Calculated properties

compound & space group & functional & remark & result \\
\hline
AuTa$_{5}$TiGe & Pmm2 & DFT (r2SCAN) & - & volume of the unit cell (Z = 1) 137.6 Å³ \\
RuCo$_{3}$GeSi$_{3}$ & R3 & DFT (PBEsol) & - & volume of the unit cell (hexagonal axes, 24 atoms) 277.1 Å³; volume per atom 11.55 Å³ \\
Ga$_{3}$In$_{4}$Sb$_{3}$As$_{4}$ & R3m & DFT (PBEsol) & - & cell volume V (hexagonal axes, 42 atoms) 1193 Å³ \\
In$_{8}$As$_{7}$P & F$\bar{4}$3m & hybrid DFT (HSE06) & - & conventional cell volume 1800 Å³; number of formula units Z 4 \\
Al$_{2}$Pt$_{4}$La & I4/mmm & BEEF-vdW & - & unit-cell volume 252.6 Å³; number of atoms in the cell 14; volume per atom 18.04 Å³ \\
ZrHfCo$_{4}$Si$_{4}$ & Cmmm & PET-OMat-S (machine-learned potential) & - & cell volume 269.1 Å³; number of formula units Z 2; volume per atom 13.46 Å³ \\
Ag$_{2}$MgGeS$_{4}$ & I$\bar{4}$ & DFT (r2SCAN) & - & conventional cell volume 357.9 Å³; number of formula units Z 2 \\
Pd$_{3}$Ta$_{4}$Se$_{12}$ & C2/m & r2SCAN+rVV10 & - & cell volume V (Z = 2) 844.4 Å³; volume per atom 22.22 Å³ \\
MnCu$_{3}$K$_{3}$F$_{12}$ & C2/c & DFT (r2SCAN) & - & volume of the conventional unit cell (Z = 4) 1031 Å³ \\
Ag$_{2}$OF & P$\bar{3}$m1 & DFT (r2SCAN) & - & cell volume (Z = 6) 326.9 Å³ \\
PbCo$_{2}$Nb & Fm$\bar{3}$m & DFT-LDA & - & volume of the unit cell (Z = 4) 227.6 Å³; volume per atom 14.23 Å³ \\
Pt$_{4}$Si$_{3}$Ge & Pm & DFT (r2SCAN) & - & unit cell volume 123.4 Å³; number of formula units Z 1 \\
Cd$_{3}$SSe$_{2}$ & P3m1 & DFT (PBE) & - & cell volume V 171.2 Å³; number of formula units Z 1; volume per atom 28.54 Å³ \\
Zr$_{2}$CsCl$_{7}$ & P2$_{1}$/m & r2SCAN+rVV10 & - & volume of the unit cell 549.2 Å³; number of formula units Z 2 \\
Au$_{2}$Li & Cmmm & SevenNet-l3i5 (machine-learned potential) & - & unit cell volume (6 atoms) 109.5 Å³ \\
ScAl3Se4Te2 & C2 & MACE-MPA-0 (machine-learned potential) & - & cell volume V (Z = 2) 500.8 Å³ \\
AlAgSSe & I2$_{1}$2$_{1}$2$_{1}$ & hybrid DFT (HSE06) & - & unit cell volume (Z = 4) 367.5 Å³ \\
ZnPdPtZr & I$\bar{4}$m2 & DFT (PBEsol) & - & unit cell volume (Z = 2) 126.2 Å³ \\
GeSiC2 & R3m & GFN1-xTB (tight binding) & doubtful: it relaxed to a cell whose proportions differ from the given one's by over 8% & unit-cell volume (hexagonal axes) 218.5 Å³; number of formula units Z 3 \\
stannite-type HgCu$_{2}$GeS$_{4}$ & - & DFT-LDA & - & volume of the unit cell 301.8 Å³; number of atoms in the cell 16; volume per atom 18.86 Å³ \\
Bi$_{3}$AuPt & P2$_{1}$/m & optB86b-vdW & - & unit cell volume 258.7 Å³; number of atoms in the cell 10 \\
ZnLiPdCa & R3m & vdW-DF & - & unit cell volume (hexagonal axes, 12 atoms) 255.1 Å³; volume per atom 21.26 Å³ \\
C$_{17}$H$_{12}$BrN$_{3}$O$_{6}$ & P$\bar{1}$ & r2SCAN+rVV10 & - & cell volume 793.3 Å³; number of atoms in the cell 78 \\
HfSiC$_{2}$ & P$\bar{4}$m2 & RPBE & - & volume of the unit cell (Z = 1) 54.20 Å³ \\